Simulation summary

TlCuZrSe₃ (space group No. 63) by r2SCAN meta-GGA → vibrational entropy (50 K) 50.4 J/(mol K), vibrational entropy (100 K) 114.0 J/(mol K), vibrational entropy (200 K) 203.4 J/(mol K), vibrational entropy (298 K) 259.8 J/(mol K), vibrational entropy (600 K) 362.4 J/(mol K), vibrational entropy (1000 K) 438.6 J/(mol K)